Computed values

formula	method	remark	result
silver-arsenic-sulfur glass (17 at.% Ag, 33 at.% As and 50 at.% S)	r²SCAN+rVV10	a learned potential made the glass; this method failed its lab check; its conductivities tend to be low	κ_AF at 100 K 0.179 W/(m·K); κ_AF at 150 K 0.195 W/(m·K); κ_AF at 200 K 0.203 W/(m·K); κ_AF at 250 K 0.207 W/(m·K); κ_AF at 400 K 0.213 W/(m·K); κ_AF at 500 K 0.214 W/(m·K)
Sn17.2In10.1Al6Zn4.1O62.6 glass	r²SCAN+rVV10	a learned potential made the glass; this method failed its lab check; its conductivities tend to be low	κ_AF at 100 K 0.432 W/(m·K); κ_AF at 150 K 0.584 W/(m·K); κ_AF at 200 K 0.691 W/(m·K); κ_AF at 250 K 0.766 W/(m·K); κ_AF at 400 K 0.884 W/(m·K); κ_AF at 500 K 0.920 W/(m·K)
amorphous Pb48Te52 oxide	r²SCAN+rVV10	a learned potential made the glass; this method failed its lab check; its conductivities tend to be low	κ_AF at 100 K 0.224 W/(m·K); κ_AF at 150 K 0.274 W/(m·K); κ_AF at 200 K 0.308 W/(m·K); κ_AF at 250 K 0.332 W/(m·K); κ_AF at 400 K 0.370 W/(m·K); κ_AF at 500 K 0.382 W/(m·K)
Ti20.8Zr9.7Mg4.2O65.3 glass	r²SCAN+rVV10	a learned potential made the glass; this method failed its lab check; its conductivities tend to be low	κ_AF at 100 K 0.512 W/(m·K); κ_AF at 150 K 0.758 W/(m·K); κ_AF at 200 K 0.936 W/(m·K); κ_AF at 250 K 1.06 W/(m·K); κ_AF at 400 K 1.26 W/(m·K); κ_AF at 500 K 1.32 W/(m·K)
Si0.533N0.467:H glass (25 at.% H, 2.355 g/cm3)	r²SCAN+rVV10	a learned potential made the glass; this method failed its lab check; its conductivities tend to be low	κ_AF at 100 K 0.360 W/(m·K); κ_AF at 150 K 0.541 W/(m·K); κ_AF at 200 K 0.676 W/(m·K); κ_AF at 250 K 0.776 W/(m·K); κ_AF at 400 K 0.957 W/(m·K); κ_AF at 500 K 1.02 W/(m·K)
amorphous Si58Al30Zr12 oxynitride with 35% N	r²SCAN+rVV10	a learned potential made the glass; this method failed its lab check; its conductivities tend to be low	κ_AF at 100 K 0.449 W/(m·K); κ_AF at 150 K 0.680 W/(m·K); κ_AF at 200 K 0.853 W/(m·K); κ_AF at 250 K 0.981 W/(m·K); κ_AF at 400 K 1.21 W/(m·K); κ_AF at 500 K 1.29 W/(m·K)
Al16.1Si12.7Y8.6O62.5 glass	r²SCAN+rVV10	a learned potential made the glass; this method failed its lab check; its conductivities tend to be low	κ_AF at 100 K 0.436 W/(m·K); κ_AF at 150 K 0.627 W/(m·K); κ_AF at 200 K 0.765 W/(m·K); κ_AF at 250 K 0.864 W/(m·K); κ_AF at 400 K 1.03 W/(m·K); κ_AF at 500 K 1.09 W/(m·K)
amorphous Si66Ca34 oxynitride with 52% N	r²SCAN+rVV10	a learned potential made the glass; this method failed its lab check; its conductivities tend to be low	κ_AF at 600 K 1.15 W/(m·K)
Ge3PSe2S4 glass	r²SCAN+rVV10	a learned potential made the glass; this method failed its lab check; its conductivities tend to be low	κ_AF at 100 K 0.166 W/(m·K); κ_AF at 150 K 0.183 W/(m·K); κ_AF at 200 K 0.191 W/(m·K); κ_AF at 250 K 0.195 W/(m·K); κ_AF at 400 K 0.201 W/(m·K); κ_AF at 500 K 0.202 W/(m·K)
germanium-arsenic-antimony-selenium glass (12 at.% Ge, 23 at.% As, 25 at.% Sb and 40 at.% Se)	r²SCAN+rVV10	a learned potential made the glass; this method failed its lab check; its conductivities tend to be low	κ_AF at 600 K 0.152 W/(m·K)
amorphous Hf50Si40Nb10 oxide	r²SCAN+rVV10	a learned potential made the glass; this method failed its lab check; its conductivities tend to be low	κ_AF at 600 K 0.796 W/(m·K)
Hf13.8Al12.3La11.2O62.8 glass	r²SCAN+rVV10	a learned potential made the glass; this method failed its lab check; its conductivities tend to be low	κ_AF at 100 K 0.376 W/(m·K); κ_AF at 150 K 0.521 W/(m·K); κ_AF at 200 K 0.629 W/(m·K); κ_AF at 250 K 0.708 W/(m·K); κ_AF at 400 K 0.836 W/(m·K); κ_AF at 500 K 0.876 W/(m·K)
indium-tellurium glass (19 at.% In and 81 at.% Te)	r²SCAN+rVV10	a learned potential made the glass; this method failed its lab check; its conductivities tend to be low	κ_AF at 600 K 0.136 W/(m·K)
amorphous Si62La38 oxide	r²SCAN+rVV10	a learned potential made the glass; this method failed its lab check; its conductivities tend to be low	κ_AF at 100 K 0.346 W/(m·K); κ_AF at 150 K 0.456 W/(m·K); κ_AF at 200 K 0.532 W/(m·K); κ_AF at 250 K 0.586 W/(m·K); κ_AF at 400 K 0.682 W/(m·K); κ_AF at 500 K 0.716 W/(m·K)
germanium-selenium-sulfur glass (33 at.% Ge, 30 at.% Se and 37 at.% S)	r²SCAN+rVV10	a learned potential made the glass; this method failed its lab check; its conductivities tend to be low	κ_AF at 600 K 0.180 W/(m·K)
amorphous Hf50Si24Ba15Ti11 oxide	r²SCAN+rVV10	a learned potential made the glass; this method failed its lab check; its conductivities tend to be low	κ_AF at 600 K 0.712 W/(m·K)
amorphous Ge47Se30Te23	r²SCAN+rVV10	a learned potential made the glass; this method failed its lab check; its conductivities tend to be low	κ_AF at 100 K 0.163 W/(m·K); κ_AF at 150 K 0.173 W/(m·K); κ_AF at 200 K 0.177 W/(m·K); κ_AF at 250 K 0.179 W/(m·K); κ_AF at 400 K 0.181 W/(m·K); κ_AF at 500 K 0.182 W/(m·K)
amorphous Si64Ge36 oxide	r²SCAN+rVV10	a learned potential made the glass; this method failed its lab check; its conductivities tend to be low	κ_AF at 100 K 0.422 W/(m·K); κ_AF at 150 K 0.552 W/(m·K); κ_AF at 200 K 0.634 W/(m·K); κ_AF at 250 K 0.691 W/(m·K); κ_AF at 400 K 0.792 W/(m·K); κ_AF at 500 K 0.829 W/(m·K)
amorphous Sb36Ge19Te28S17	r²SCAN+rVV10	a learned potential made the glass; this method failed its lab check; its conductivities tend to be low	κ_AF at 600 K 0.149 W/(m·K)
B0.902N0.098:H glass (18 at.% H, 2.446 g/cm3)	r²SCAN+rVV10	a learned potential made the glass; the glass is under strong stress; this method failed its lab check; its conductivities tend to be low	κ_AF at 100 K 0.446 W/(m·K); κ_AF at 150 K 0.786 W/(m·K); κ_AF at 200 K 1.09 W/(m·K); κ_AF at 250 K 1.34 W/(m·K); κ_AF at 400 K 1.81 W/(m·K); κ_AF at 500 K 1.98 W/(m·K)
Hf29.7Si4.4O61.3N4.6 glass	r²SCAN+rVV10	a learned potential made the glass; this method failed its lab check; its conductivities tend to be low	κ_AF at 600 K 0.925 W/(m·K)
Si17Ge7.5Ti7.5Ba2O66 glass	r²SCAN+rVV10	a learned potential made the glass; this method failed its lab check; its conductivities tend to be low	κ_AF at 100 K 0.392 W/(m·K); κ_AF at 150 K 0.516 W/(m·K); κ_AF at 200 K 0.598 W/(m·K); κ_AF at 250 K 0.656 W/(m·K); κ_AF at 400 K 0.760 W/(m·K); κ_AF at 500 K 0.799 W/(m·K)
Al34.1Nb4.2O61.7 glass	r²SCAN+rVV10	a learned potential made the glass; this method failed its lab check; its conductivities tend to be low	κ_AF at 600 K 1.70 W/(m·K)
amorphous Al0.73La0.27O0.644N0.571	r²SCAN+rVV10	a learned potential made the glass; this method failed its lab check; its conductivities tend to be low	κ_AF at 100 K 0.369 W/(m·K); κ_AF at 150 K 0.563 W/(m·K); κ_AF at 200 K 0.712 W/(m·K); κ_AF at 250 K 0.821 W/(m·K); κ_AF at 400 K 1.00 W/(m·K); κ_AF at 500 K 1.06 W/(m·K)
Si30.2Y10.6O24.9N34.3 glass	r²SCAN+rVV10	a learned potential made the glass; this method failed its lab check; its conductivities tend to be low	κ_AF at 100 K 0.390 W/(m·K); κ_AF at 150 K 0.575 W/(m·K); κ_AF at 200 K 0.714 W/(m·K); κ_AF at 250 K 0.817 W/(m·K); κ_AF at 400 K 1.00 W/(m·K); κ_AF at 500 K 1.07 W/(m·K)
SiB3 glass (2.494 g/cm3)	r²SCAN+rVV10	a learned potential made the glass; this method failed its lab check; its conductivities tend to be low	κ_AF at 100 K 0.433 W/(m·K); κ_AF at 150 K 0.672 W/(m·K); κ_AF at 200 K 0.839 W/(m·K); κ_AF at 250 K 0.952 W/(m·K); κ_AF at 400 K 1.12 W/(m·K); κ_AF at 500 K 1.18 W/(m·K)
germanium-tellurium-selenium glass (48 at.% Ge, 34 at.% Te and 18 at.% Se)	r²SCAN+rVV10	a learned potential made the glass; this method failed its lab check; its conductivities tend to be low	κ_AF at 100 K 0.156 W/(m·K); κ_AF at 150 K 0.164 W/(m·K); κ_AF at 200 K 0.167 W/(m·K); κ_AF at 250 K 0.169 W/(m·K); κ_AF at 400 K 0.170 W/(m·K); κ_AF at 500 K 0.171 W/(m·K)
Zn29.9Mg9.7Ga3.2W3.2O54 glass	r²SCAN+rVV10	a learned potential made the glass; this method failed its lab check; its conductivities tend to be low	κ_AF at 600 K 0.857 W/(m·K)
amorphous Zr66Ti34 oxide	r²SCAN+rVV10	a learned potential made the glass; this method failed its lab check; its conductivities tend to be low	κ_AF at 600 K 1.25 W/(m·K)
amorphous La66Zr34 oxide	r²SCAN+rVV10	a learned potential made the glass; this method failed its lab check; its conductivities tend to be low	κ_AF at 600 K 0.864 W/(m·K)
silicon-antimony-tellurium glass (13 at.% Si, 51 at.% Sb and 36 at.% Te)	r²SCAN+rVV10	a learned potential made the glass; this method failed its lab check; its conductivities tend to be low	κ_AF at 100 K 0.132 W/(m·K); κ_AF at 150 K 0.137 W/(m·K); κ_AF at 200 K 0.139 W/(m·K); κ_AF at 250 K 0.140 W/(m·K); κ_AF at 400 K 0.141 W/(m·K); κ_AF at 500 K 0.141 W/(m·K)
Hf32Mg2O66 glass	r²SCAN+rVV10	a learned potential made the glass; this method failed its lab check; its conductivities tend to be low	κ_AF at 600 K 0.991 W/(m·K)